We ran DFT (r2SCAN) on TaPb2 in Fddd, No. 70 and found that its unit-cell volume (48 atoms) is 1163 Å³.